Simulation summary

Task: estimate the DFT-r2SCAN result for VCrRuAl (F-43m).
Answer: energy above hull 34 meV/atom, cohesive energy 4.95 eV/atom, states at Fermi level 0.54 per eV per atom, unenhanced Sommerfeld coefficient 5.12 mJ/(mol K²) and density 7.13 g/cm³

Task: estimate the DFT-r2SCAN result for SrIr2GaGe (P4/nmm).
Answer: energy above hull 8 meV/atom, cohesive energy 5.24 eV/atom, states at Fermi level 0.35 per eV per atom, unenhanced Sommerfeld coefficient 4.15 mJ/(mol K²), density 10.88 g/cm³ and formation energy with spin-orbit coupling -0.667 eV/atom

Task: estimate the DFT-r2SCAN result for La2Pd4PtGe3 (P-4m2).
Answer: energy above hull 91 meV/atom, cohesive energy 4.99 eV/atom, states at Fermi level 0.55 per eV per atom, unenhanced Sommerfeld coefficient 13.0 mJ/(mol K²), density 9.48 g/cm³ and formation energy with spin-orbit coupling -0.820 eV/atom

Task: estimate the DFT-r2SCAN result for zirconium (Zr) (P6_3/mmc).
Answer: energy above hull 68 meV/atom, cohesive energy 5.62 eV/atom, states at Fermi level 1.46 per eV per atom, unenhanced Sommerfeld coefficient 3.44 mJ/(mol K²) and density 6.42 g/cm³
In the lab, Zr (hcp, P63/mmc) shows a cohesive energy of 146 kcal/mol (heat of sublimation). In the lab, Zr (hex, P63/mmc) shows a Sommerfeld coefficient of 2.8 mJ/(mol K²). In the lab, Zr (hexagonal, P63/mmc) shows a density of 6.506 g/cm³ (293 K).

Task: estimate the DFT-r2SCAN result for Hf2NiPdCu2In2 (P-4m2).
Answer: energy above hull 18 meV/atom, cohesive energy 4.67 eV/atom, states at Fermi level 0.36 per eV per atom, unenhanced Sommerfeld coefficient 6.80 mJ/(mol K²), density 11.28 g/cm³ and formation energy with spin-orbit coupling -0.410 eV/atom

Task: estimate the r²SCAN+rVV10 result for Y4AlTeSe2 (P2/m).
Answer: energy above hull 78 meV/atom, cohesive energy 5.13 eV/atom, states at Fermi level 0.38 per eV per atom, unenhanced Sommerfeld coefficient 7.20 mJ/(mol K²), density 5.34 g/cm³ and formation energy with spin-orbit coupling -1.498 eV/atom

Q: What does r²SCAN+U give for BiPtCr2O8 (Cmmm)?
A: The energy above hull is 75 meV/atom, the states at Fermi level is 0.13 per eV per atom, the unenhanced Sommerfeld coefficient is 3.8 mJ/(mol K²), the density is 7.99 g/cm³ and the formation energy with spin-orbit coupling is -1.453 eV/atom.

Q: What does DFT-r2SCAN give for BaAg4In (F-43m)?
A: The energy above hull is 63 meV/atom, the cohesive energy is 2.84 eV/atom, the states at Fermi level is 0.44 per eV per atom, the unenhanced Sommerfeld coefficient is 6.30 mJ/(mol K²) and the density is 8.34 g/cm³.

Q: What does DFT-r2SCAN give for LiPdCd (P3m1)?
A: The energy above hull is 6 meV/atom, the cohesive energy is 2.67 eV/atom, the states at Fermi level is 0.27 per eV per atom, the unenhanced Sommerfeld coefficient is 1.89 mJ/(mol K²) and the density is 7.90 g/cm³.

Task: estimate the DFT-r2SCAN result for Sc6SbS5 (C2/m).
Answer: energy above hull 63 meV/atom, cohesive energy 5.35 eV/atom, states at Fermi level 0.48 per eV per atom, unenhanced Sommerfeld coefficient 13.6 mJ/(mol K²), density 4.03 g/cm³ and formation energy with spin-orbit coupling -1.893 eV/atom

Q: What does r²SCAN+rVV10 give for La2RhTe (P21/m)?
A: The energy above hull is 61 meV/atom, the cohesive energy is 5.44 eV/atom, the states at Fermi level is 0.47 per eV per atom, the unenhanced Sommerfeld coefficient is 4.40 mJ/(mol K²), the density is 7.21 g/cm³ and the formation energy with spin-orbit coupling is -1.245 eV/atom.

Q: What does DFT-r2SCAN give for Ba2ZnGa2 (Immm)?
A: The energy above hull is 34 meV/atom, the cohesive energy is 2.66 eV/atom, the states at Fermi level is 0.57 per eV per atom, the unenhanced Sommerfeld coefficient is 6.70 mJ/(mol K²) and the density is 5.20 g/cm³.

Q: What does DFT-r2SCAN give for NaMgZn2F8 (C2/m)?
A: The energy above hull is 34 meV/atom, the cohesive energy is 3.80 eV/atom, the states at Fermi level is 0.43 per eV per atom, the unenhanced Sommerfeld coefficient is 12.0 mJ/(mol K²) and the density is 3.90 g/cm³.

Task: estimate the DFT-r2SCAN result for Mn3Pd12Sb (P4/mmm).
Answer: energy above hull 9 meV/atom, cohesive energy 4.21 eV/atom, states at Fermi level 0.60 per eV per atom, unenhanced Sommerfeld coefficient 22.7 mJ/(mol K²), density 10.68 g/cm³ and formation energy with spin-orbit coupling -0.367 eV/atom

Q: What does r²SCAN+rVV10 give for Zr2Te3 (P2_1/m)?
A: The energy above hull is 4 meV/atom, the cohesive energy is 4.97 eV/atom, the states at Fermi level is 0.21 per eV per atom, the unenhanced Sommerfeld coefficient is 2.45 mJ/(mol K²), the density is 6.56 g/cm³ and the formation energy with spin-orbit coupling is -1.068 eV/atom.

Q: What does DFT-r2SCAN give for Na5Mg2Tl4 (P2/m)?
A: The energy above hull is 15 meV/atom, the cohesive energy is 1.68 eV/atom, the states at Fermi level is 0.37 per eV per atom, the unenhanced Sommerfeld coefficient is 9.7 mJ/(mol K²), the density is 5.35 g/cm³ and the formation energy with spin-orbit coupling is -0.152 eV/atom.

Task: estimate the r²SCAN+rVV10 result for NaCl-type dysprosium antimonide (DySb) (remark: 4f levels left out).
Answer: energy above hull 0.0 meV/atom, states at Fermi level 0.11 per eV per atom, unenhanced Sommerfeld coefficient 0.54 mJ/(mol K²), density 8.09 g/cm³ and formation energy with spin-orbit coupling -1.391 eV/atom

Task: estimate the DFT-r2SCAN result for Sr2Mg3Ag2 (C2/m).
Answer: energy above hull 5 meV/atom, cohesive energy 2.28 eV/atom, states at Fermi level 0.47 per eV per atom, unenhanced Sommerfeld coefficient 7.77 mJ/(mol K²) and density 4.00 g/cm³

Q: What does DFT-r2SCAN give for La4Au3Zn (Pmm2)?
A: The energy above hull is 16 meV/atom, the cohesive energy is 4.17 eV/atom, the states at Fermi level is 0.70 per eV per atom, the unenhanced Sommerfeld coefficient is 13.12 mJ/(mol K²), the density is 9.08 g/cm³ and the formation energy with spin-orbit coupling is -0.764 eV/atom.

Q: What does DFT-r2SCAN give for Y2Pd3Ge2 (C2/m)?
A: The energy above hull is 67 meV/atom, the cohesive energy is 4.96 eV/atom, the states at Fermi level is 0.46 per eV per atom, the unenhanced Sommerfeld coefficient is 7.56 mJ/(mol K²) and the density is 8.14 g/cm³.

Q: What does DFT-r2SCAN give for Ti6VRh5 (Cmmm)?
A: The energy above hull is 0.0 meV/atom, the cohesive energy is 5.73 eV/atom, the states at Fermi level is 0.71 per eV per atom, the unenhanced Sommerfeld coefficient is 20.0 mJ/(mol K²) and the density is 8.07 g/cm³.

Q: What does DFT-r2SCAN give for SrY2Sn9 (P4/mmm)?
A: The energy above hull is 76 meV/atom, the cohesive energy is 3.68 eV/atom, the states at Fermi level is 0.53 per eV per atom, the unenhanced Sommerfeld coefficient is 14.9 mJ/(mol K²), the density is 6.91 g/cm³ and the formation energy with spin-orbit coupling is -0.394 eV/atom.

Q: What does DFT-r2SCAN give for Ca4Ir (I41/amd)?
A: The energy above hull is 0.0 meV/atom, the cohesive energy is 3.37 eV/atom, the states at Fermi level is 0.52 per eV per atom, the unenhanced Sommerfeld coefficient is 6.10 mJ/(mol K²), the density is 3.49 g/cm³ and the formation energy with spin-orbit coupling is -0.255 eV/atom.

Task: estimate the DFT-r2SCAN result for Ca3Cu2Zn4 (C2/m).
Answer: energy above hull 46 meV/atom, cohesive energy 2.42 eV/atom, states at Fermi level 0.55 per eV per atom, unenhanced Sommerfeld coefficient 11.79 mJ/(mol K²) and density 4.57 g/cm³

Task: estimate the DFT-r2SCAN result for Ca2PdGe (P2_1/m).
Answer: energy above hull 54 meV/atom, cohesive energy 3.77 eV/atom, states at Fermi level 0.25 per eV per atom, unenhanced Sommerfeld coefficient 2.36 mJ/(mol K²) and density 4.32 g/cm³

Q: What does DFT-r2SCAN give for Ag2MgAlS4 (I-4)?
A: The energy above hull is 91 meV/atom, the cohesive energy is 3.67 eV/atom, the states at Fermi level is 0.54 per eV per atom, the unenhanced Sommerfeld coefficient is 10.16 mJ/(mol K²) and the density is 3.71 g/cm³.

Q: What does DFT-r2SCAN give for La3Cu2Zn3 (Cmcm)?
A: The energy above hull is 15 meV/atom, the cohesive energy is 3.29 eV/atom, the states at Fermi level is 0.71 per eV per atom, the unenhanced Sommerfeld coefficient is 13.44 mJ/(mol K²) and the density is 6.90 g/cm³.

Task: estimate the DFT-r2SCAN result for LaAg2Au4 (I4/mmm).
Answer: energy above hull 12 meV/atom, cohesive energy 3.81 eV/atom, states at Fermi level 0.51 per eV per atom, unenhanced Sommerfeld coefficient 8.40 mJ/(mol K²), density 13.41 g/cm³ and formation energy with spin-orbit coupling -0.473 eV/atom

Task: estimate the DFT-r2SCAN result for La8RhCu2 (C2/m).
Answer: energy above hull 41 meV/atom, cohesive energy 4.26 eV/atom, states at Fermi level 0.81 per eV per atom, unenhanced Sommerfeld coefficient 21.0 mJ/(mol K²) and density 6.85 g/cm³

Task: estimate the DFT-r2SCAN result for Y3In (P6_3/mmc).
Answer: energy above hull 20 meV/atom, cohesive energy 4.04 eV/atom, states at Fermi level 0.76 per eV per atom, unenhanced Sommerfeld coefficient 7.16 mJ/(mol K²) and density 5.43 g/cm³

Task: estimate the DFT-r2SCAN result for Ba3Al2Sn3 (Cmcm).
Answer: energy above hull 35 meV/atom, cohesive energy 3.49 eV/atom, states at Fermi level 0.26 per eV per atom, unenhanced Sommerfeld coefficient 4.88 mJ/(mol K²), density 5.15 g/cm³ and formation energy with spin-orbit coupling -0.611 eV/atom

Q: What does DFT-r2SCAN give for Ac4AuO7 (C2/m)?
A: The energy above hull is 36 meV/atom, the cohesive energy is 6.18 eV/atom, the states at Fermi level is 0.04 per eV per atom, the unenhanced Sommerfeld coefficient is 1.0 mJ/(mol K²), the density is 9.67 g/cm³ and the formation energy with spin-orbit coupling is -3.059 eV/atom.